Computed values

crystal & space group & functional & result \\
\hline
CoIr$_{3}$Sb$_{4}$S$_{4}$ & #146 & SevenNet-0 (machine-learned potential) & volume of the unit cell (hexagonal axes, Z = 3) 663.0 Å³ \\
In$_{3}$Y$_{2}$SbTe$_{6}$ & #8 & hybrid DFT (HSE06) & volume of the unit cell (Z = 2) 831.9 Å³ \\